Computed values

When Ni (nickel) is calculated with r2SCAN, the cell volume V is 42.20 Å³, the number of atoms in the cell is 4 and the volume per atom is 10.55 Å³.

We ran r2SCAN+rVV10 on C7H7N3O6 (space group P-1) and found that its cell volume V (46 atoms) is 430.1 Å³.

When Na₂ReSe₄ (space group P6̄2m, #189) is calculated with MACE-MPA-0 (machine-learned potential) (remark: doubtful: it relaxed to a cell whose proportions differ from the given one's by over 8%), the cell volume V (Z = 3) is 494.9 Å³.

When Heusler TiPd₂Sn (space group Fm3̄m, #225) is calculated with r2SCAN, the cell volume V (Z = 4) is 265.3 Å³ and the volume per atom is 16.58 Å³.